Simulation summary

[PBEsol] Zn2Hf2SO5 (P1, triclinic): volume of the unit cell = 127.8 Å³, number of atoms in the cell = 10
[LDA] pyrite-type RuS2 (Pa-3, cubic): volume of the unit cell (12 atoms) = 170.4 Å³
[r2SCAN] 2H-SiC (P63mc): volume of the unit cell (4 atoms) = 41.35 Å³
[GFN1-xTB (tight binding)] ordered AlAs0.75Sb0.25 (Amm2, orthorhombic): volume of the unit cell (16 atoms) = 361.3 Å³, volume per atom = 22.58 Å³
[r2SCAN] Hf2Ni6Al5 (Pm-3): volume of the unit cell (Z = 3) = 518.7 Å³
[r2SCAN+rVV10] NaCuCO3 (P21/m): volume of the unit cell = 133.2 Å³, number of atoms in the cell = 12
[r2SCAN+D3(BJ)-ATM] SrMoO4 (C2/c, monoclinic): volume of the unit cell (Z = 4) = 344.8 Å³
[PBEsol] HgBa2CuO4 (P4/mmm, tetragonal): volume of the unit cell = 143.0 Å³, number of atoms in the cell = 8
[r2SCAN+rVV10] BaMg3Te4 (I-42m, tetragonal): volume of the unit cell = 537.6 Å³, number of formula units Z = 2
[r2SCAN] Ti3CS (P63mc): volume of the unit cell (Z = 2) = 136.9 Å³, volume per atom = 13.69 Å³
[r2SCAN] ErNi4B (P6/mmm, hexagonal): volume of the unit cell (12 atoms) = 143.2 Å³, volume per atom = 11.93 Å³
[SevenNet-0 (machine-learned potential)] Sr3OSe2 (P-3m1, trigonal): volume of the unit cell = 156.8 Å³, number of formula units Z = 1